First-principles data

compound & system & method & remark & defect formation energy (q = +1) [eV] & defect formation energy (q = -1) [eV] \\
\hline
amorphous Ga2O3 & interstitial H, mean over sites, Fermi level at the valence band's top, against H2 molecules & hybrid DFT (HSE06) & this method failed its lab check; a learned potential made the glass & -3.37 & 4.38 \\